PET-OMat-S (machine-learned potential) run on K2TlAsCl6 [R3], Sr substituting for K (site 1 of 2), 1 in 6 finished: substitution energy E_sub = -1.23 eV
r²SCAN+rVV10 run on r-boron nitride, oxygen substitutional on nitrogen, substitution level 1/32 finished: substitution energy E_sub = 1.68 eV
hybrid DFT (HSE06) run on Al2Ga6NP7 [R3m], tellurium substitutional on phosphorus (site 3 of 7), substitution level 1/21 finished: substitution energy E_sub = 1.33 eV
DFT (PBEsol) run on YCoF5 [C2/c], O substituting for F (2-fold site), 1 in 20 finished: substitution energy E_sub = 1.89 eV
DFT (r2SCAN) run on ordered Cd0.5Hg0.5Te [Pm], indium substitutional on mercury (site 1 of 3), substitution level 1/6 (remark: doubtful) finished: substitution energy E_sub = -0.01 eV
SevenNet-l3i5 (machine-learned potential) run on Ti5Si3 (pentatitanium trisilicide) [P63/mcm], copper substitutional on titanium (15-fold site), substitution level 1/20 finished: substitution energy E_sub = 1.77 eV
r²SCAN+D3(BJ)-ATM run on rhombohedral barium metatitanate [R3m], platinum substitutional on titanium, substitution level 1/9 finished: substitution energy E_sub = 8.43 eV
DFT (LDA) run on Hg3PbTe4 [P-43m], indium substitutional on lead, substitution level 1/4 (remark: doubtful) finished: substitution energy E_sub = -0.61 eV